{"compound": "BeZn4S4Te", "space_group": "R3m", "method": "PBEsol", "frequency of the lowest Γ-point optical mode (negative values denote imaginary frequencies) [1/cm]": 35.05}
{"compound": "copper antimony ditelluride (CuSbTe2)", "space_group": "Pnma", "method": "r2SCAN+rVV10", "hull distance [meV atom⁻¹]": 22, "crystal binding energy relative to isolated atoms [eV atom⁻¹]": 3.07, "ρ_calc [g/cc]": 6.40, "E_form (SOC) [eV atom⁻¹]": -0.075}
{"compound": "La5Si3", "space_group": "I4/mcm", "system": "neutral vacant La site, Wyckoff 4c, x = 0, y = 0, z = 0, lanthanum-rich", "method": "r2SCAN", "formation energy before geometry optimization [eV]": 1.46, "change in total magnetic moment [Bohr magnetons]": -4.1}
{"compound": "Ni3In", "space_group": "P6_3/mmc", "method": "r2SCAN", "normalized volume derivative of the magnetic moment, (V/M)(dM/dV)": 1.89, "hydrostatic bulk modulus [GPa]": 166}
{"compound": "CaWF5", "space_group": "C2/c", "system": "(10-2) surface, terminated by F over CaWF3, from the bulk band edges", "method": "r2SCAN+U", "CBM depth below vacuum [eV]": 1.6}
{"compound": "Ni2GeS4", "space_group": "I-42m", "method": "MACE-MPA-0 (machine-learned potential)", "remark": "without LO-TO splitting", "ω_max(Γ) [1/cm]": 329}
{"compound": "PdAg5Sn2", "space_group": "P3m1", "method": "LDA", "computed electronic band gap [eV]": 0.0}
{"compound": "MnPt5", "space_group": "Cmmm", "system": "-1% (010) biaxial strain", "method": "r2SCAN", "frequency of the lowest Γ-point optical mode (negative values denote imaginary frequencies) [1/cm]": 92.12}
{"compound": "Ta2VSe6", "space_group": "C2/m", "method": "r2SCAN+rVV10", "Bader volume averaged over Ta sites [Å^3]": 13.2, "Bader volume averaged over V sites [Å^3]": 10.6, "Bader volume averaged over Se sites [Å^3]": 28.2}
{"compound": "Cs2ScI5", "space_group": "P4/mmm", "system": "uniaxial strain ∥ [001]: -0.75%", "method": "PBEsol", "remark": "doubtful", "conduction-band effective mass [mₑ]": 2.21}
{"compound": "ordered Pb2SnSe2.5Te0.5", "space_group": "P3m1", "method": "PET-OMAD-S (machine-learned potential)", "ΔHf [eV atom⁻¹]": -0.5}
{"compound": "Y6PdS4", "space_group": "Cmcm", "method": "r2SCAN", "ħω_p [eV]": 2.73, "Fermi velocity vF (rms) [×10⁵ m/s]": 3.75, "product of resistivity and mean free path [×10⁻¹⁶ Ω m²]": 26.6, "plasma frequency along the direction where it is lowest [eV]": 1.76, "ħω_p (max) [eV]": 3.36, "product of resistivity and electron mean free path along the most favourable axis [×10⁻¹⁶ Ω m²]": 18.4}
{"compound": "MgCr4S8", "space_group": "R-3m", "method": "r2SCAN", "mean net atomic charge of Mg from Bader analysis [e]": 1.71, "mean net atomic charge of Cr from Bader analysis [e]": 1.40, "mean net atomic charge of S from Bader analysis [e]": -0.92}
{"compound": "Zr2TiRh2In3", "space_group": "Amm2", "method": "r2SCAN", "real permittivity ε′ at 633 nm": -2.0, "ε″(633 nm)": 24}
{"compound": "Rb4VBr6", "space_group": "R-3c", "method": "r2SCAN+U+rVV10", "μ_0M_s [T]": 0.092}
{"compound": "LaCuAl4Ge2", "space_group": "R-3m", "method": "r2SCAN", "V/N [Å³ per atom]": 20}
{"compound": "Pr2CdSn4", "space_group": "Pnma", "method": "r2SCAN", "remark": "4f levels left out", "computed electronic band gap [eV]": 0.0}
{"compound": "Y2CuPd", "space_group": "Fm-3m", "method": "vdW-DF3-opt2", "remark": "without LO-TO splitting", "ω_max(Γ) [1/cm]": 168}
{"compound": "ThSiSe", "space_group": "I4/mmm", "system": "neutral Se vacancy, 30-atom cell", "method": "r2SCAN", "mean outward relaxation of the nearest neighbours around the defect [Å]": 0.023, "max. displacement of host atoms [Å]": 0.110}
{"compound": "LaCuZn", "space_group": "C2/m", "method": "r2SCAN", "main component Vzz of the EFG tensor at La [×10²¹ V/m²]": -4.78, "asymmetry parameter η of the La EFG tensor": 0.65, "La quadrupolar coupling constant CQ (absolute value) [MHz]": 23.8, "highest ν_NQR(La) [MHz]": 4.88, "main component Vzz of the EFG tensor at Cu [×10²¹ V/m²]": 7.34, "asymmetry parameter η of the Cu EFG tensor": 0.21}
{"compound": "anti-K2NiF4-type Sr4P2O", "method": "AFQMC on cohesion (against r2SCAN+rVV10)", "ΔE_coh (AFQMC − DFT) [eV atom⁻¹]": -0.26}
{"compound": "AgInGa", "space_group": "Ima2", "method": "PET-OMAD-S (machine-learned potential)", "GH [GPa]": 12.16, "isotropic Young's modulus in the Voigt–Reuss–Hill (VRH) scheme [GPa]": 34.37, "Poisson's ratio (Hill)": 0.413, "aggregate compressional wave velocity VP [km/s]": 3.159, "transverse sound velocity vt of the polycrystalline aggregate [km/s]": 1.217, "ΘD (elastic) [K]": 152.1}
{"compound": "Ni0.667Mn2.333V2O8", "space_group": "Cmce", "system": "chemically disordered alloy", "method": "r2SCAN+U", "V/N [Å³ per atom]": 12}
{"compound": "KNbO3", "space_group": "Amm2", "method": "HSE06", "remark": "doubtful: a reported test of magnetic order or of stability may not show what is said of it", "computed electronic band gap [eV]": 3.6}